Calculated properties

We ran SCAN+rVV10 on monoclinic silicon arsenide (under 1.5 GPa pressure) and found that its atomic volume is 21.6 Å³/atom.